AM05 predicts that Hg (mercury) (#191) has a cell volume of 75.22 Å³ and a number of atoms in the cell of 3.